formula & space group & method & enthalpy of formation [eV atom⁻¹] \\
\hline
BaMgO4 & C2 & MACE-MPA-0 (machine-learned potential) & -1.71 \\